Calculated properties

With r2SCAN + spin-orbit coupling, we obtain for hole transport in Sr₂SiO₄ [Fddd, #70] a S (900 K, doping 1e+18 cm⁻³) of 812 μV/K, a S (900 K, doping 1e+19 cm⁻³) of 613 μV/K, a S (900 K, doping 1e+20 cm⁻³) of 415 μV/K and a S (900 K, doping 1e+21 cm⁻³) of 218 μV/K. Calculations on LiMn₃Ti₂O₁₀ [P1, #1] with HSE yield a highest Mn on-site moment magnitude within atom-centered spheres of 3.30 μ_B. Calculations on BiCuO2 [P21/m] with HSE yield a calculated band gap of the monolayer of 2.64 eV. With r²SCAN, we obtain for Ruddlesden-Popper Na₂LaTa₂O₇ a shear modulus of 49 GPa and a Young's modulus E of 128 GPa. With r2SCAN + spin-orbit coupling, we obtain for FeCo [Fd-3m] a m_orb(Fe) for M ∥ a of 0.043 μ_B and a m_orb(Co) for M ∥ a of 0.075 μ_B. With HSE06 + spin-orbit coupling, we obtain for the Ge/Si₀.₃₄₃₇₅Ge₀.₅₃₁₂₅Sn₀.₁₂₅ heterojunction (substrate: Si₀.₁₈₇₅Ge₀.₈₁₂₅(110)) a conduction band offset E_c(Si₀.₃₄₃₇₅Ge₀.₅₃₁₂₅Sn₀.₁₂₅) − E_c(Ge) of -0.106 eV, a valence band offset E_v(Ge) − E_v(Si₀.₃₄₃₇₅Ge₀.₅₃₁₂₅Sn₀.₁₂₅) of 0.0919 eV, a calculated energy gap of Ge of 0.662 eV and a calculated energy gap of Si₀.₃₄₃₇₅Ge₀.₅₃₁₂₅Sn₀.₁₂₅ of 0.648 eV. With r²SCAN, we obtain for BiCd₃GaO₆ [R3m, #160] a bismuth 6s occupation number per atom of 1.8, a centroid of the occupied Bi 6s PDOS (E_VBM = 0) of -8.70 eV, a bismuth 6p occupation number per atom of 1.3, a centroid of the occupied Bi 6p PDOS (E_VBM = 0) of -4.15 eV, a cadmium 4d occupation number per atom of 9.9 and a centroid of the occupied Cd 4d PDOS (E_VBM = 0) of -7.26 eV. Calculations on Ti₂Fe₂Rh₂InAl [P4̄m2, #115] with r²SCAN yield an abs. cross section per particle volume (small sphere in water, 400–700 nm) of 11 μm²/μm³ and an abs. cross section per particle volume (small sphere in water, 700–1350 nm) of 4.8 μm²/μm³. With r2SCAN + spin-orbit coupling, we obtain for ordered W₀.₅Mo₀.₅Se₂ [P3̄m1, #164] (remark: The undoped crystal's own electrons and holes change the coefficient by 10 μV/K or more up to 10¹⁸ per cm³ at 900 K, and the second set's often at heavier doping and lower temperature too. Those values hang on the gap, and on giving electrons and holes the same relaxation time. r2SCAN usually makes a gap too narrow. HSE06 gives these bands a gap of 1.31 eV) an intrinsic electrical conductivity divided by the relaxation time at 600 K of 0.00073 ×10¹⁸ per Ω m s and an intrinsic electrical conductivity divided by the relaxation time at 900 K of 0.029 ×10¹⁸ per Ω m s. With r2SCAN with HSE06 band edges, we obtain for Si on Al's site in sillimanite (Al2SiO5) [Pnma] (site 4c at 0.15 0.25 0.36, in the growth that favours it most) a formation energy (E_F = E_g/2) of -0.01 eV. Calculations on CuMnIrS4 [Imma] with r²SCAN yield a net magnetic moment μ of 0.4 Bohr magnetons per atom. Calculations on delta-Al3Ni2 [P-3m1] (+3% shear strain between [1-100] and [11-20]) with r2SCAN-L yield a DOS within ~0.2 eV of E_F of 0.254 states/eV per atom. With r2SCAN+U, we obtain for a neutral V vacancy in V4O7 [P-1] (site 2i at 0.19 0.1 0.26, V-rich) a net magnetic moment change Δμ of -5 μ_B. Calculations on Ca₂Fe₂TaN₅ [Pnma, #62] with r²SCAN yield a ρ of 5.19 g/cm³, a formation energy with respect to competing phases of 47 meV per atom and an atomization energy per atom of 5.44 eV atom⁻¹. Calculations on Li₈PbO₆ [R3̄, #148] with r²SCAN yield an electron band mass of 0.77 mₑ. Calculations on Cs₂Mg₂BiP [P4mm, #99] with r2SCAN shifted to the HSE06 gap + spin-orbit coupling yield an ordinary refractive index at 589 nm of 3.23 and a real part of the refractive index for E ∥ c at 589 nm of 3.16. Calculations on Ca₃Ag₄Si₃ [Cm, #8] with r²SCAN yield a ρ of 4.87 g/cm³, a formation energy with respect to competing phases of 39 meV per atom, an atomization energy per atom of 3.54 eV atom⁻¹ and an electronic density of states at the Fermi level N(E_F) of 0.30 per eV per atom. Calculations on BaAgScTe₃ [Cmcm, #63] with r2SCAN+rVV10 yield an energy above the hull (EAH) of 21 meV per atom, an atomization energy per atom of 4.20 eV atom⁻¹, a ρ of 6.15 g/cm³ and a formation energy per atom including spin-orbit coupling of -1.342 eV atom⁻¹. Calculations on α-SrTa₂O₆(100) covered by tetragonal Hf₅Te₄(110) with r2SCAN+rVV10 yield a closest atomic contact across the interface of 2.10 Å and a dipole potential step across the interface of 0.45 eV. With r²SCAN, we obtain for MoFeNi₂ [I4̄m2, #119] a net magnetic moment μ of 0.3 Bohr magnetons per atom. Calculations on BaZnGa6 [P4/mmm] with r²SCAN yield a plasma energy ħω_p along a of 6.0 eV and a plasma frequency ω_p along c of 3.6 eV. With HSE, we obtain for HfZr₂Nb₆Mo₃ [Cmmm, #65] a formation energy per atom of 0.0 eV atom⁻¹. With r2SCAN+U, we obtain for Sr3CaCoO6 [R-3c] an average Sr vibrational frequency ω_av of 147 cm-1, an average Ca vibrational frequency ω_av of 267 cm-1, an average Co vibrational frequency ω_av of 322 cm-1 and an average O vibrational frequency ω_av of 379 cm-1. Calculations on In₃Sb₅O₁₂ [I4̄3m, #217] with r²SCAN yield a zz component of the In electric-field-gradient tensor in its principal axis system of -11.6 ×10²¹ V/m², a (V_xx − V_yy)/V_zz at the In site of 0.00, a size of the In NMR quadrupolar coupling C_Q of 216 MHz and a highest NQR transition frequency for In of 36.1 MHz.